Computed values

With r2SCAN meta-GGA, we obtain for Ba2Ag6In in P-3m1 a permittivity at 633 nm (ε1) of -11 and a permittivity at 633 nm (ε2) of 16.

With r2SCAN meta-GGA, we obtain for La2MgRh3As4 in P-4m2 a permittivity at 633 nm (ε1) of 3.2 and a permittivity at 633 nm (ε2) of 11.

Calculations on monoclinic Mg3Ag4Al2 in C2/m with r2SCAN meta-GGA yield a permittivity at 633 nm (ε1) of -10 and a permittivity at 633 nm (ε2) of 28.

With r2SCAN meta-GGA, we obtain for monoclinic Y3Pt3Al8 in C2/m a permittivity at 633 nm (ε1) of -2.9 and a permittivity at 633 nm (ε2) of 20.

Calculations on orthorhombic TiTaW14 in Cmmm with r2SCAN meta-GGA yield a permittivity at 633 nm (ε1) of -1.6 and a permittivity at 633 nm (ε2) of 25.

With r2SCAN meta-GGA, we obtain for orthorhombic HfCu5Al7 in Imm2 a permittivity at 633 nm (ε1) of 1.9 and a permittivity at 633 nm (ε2) of 30.

With r2SCAN meta-GGA, we obtain for orthorhombic Y2CuP in Amm2 a permittivity at 633 nm (ε1) of 2.4 and a permittivity at 633 nm (ε2) of 12.

With r2SCAN meta-GGA, we obtain for tetragonal Ti4Fe3Pd in P4/mmm a permittivity at 633 nm (ε1) of -2.4 and a permittivity at 633 nm (ε2) of 19.

Calculations on hexagonal YScCTe in P63mc with r2SCAN meta-GGA yield a permittivity at 633 nm (ε1) of 11 and a permittivity at 633 nm (ε2) of 10.

With r2SCAN meta-GGA, we obtain for rhombohedral Nb2Cr3Al in R-3m a permittivity at 633 nm (ε1) of 0.91 and a permittivity at 633 nm (ε2) of 33.

Calculations on orthorhombic TiTa14Nb in Cmmm with r2SCAN meta-GGA yield a permittivity at 633 nm (ε1) of -4.9 and a permittivity at 633 nm (ε2) of 6.6.

Calculations on orthorhombic BaPt2Al3 in Cmcm with r2SCAN meta-GGA yield a permittivity at 633 nm (ε1) of -2.6 and a permittivity at 633 nm (ε2) of 17.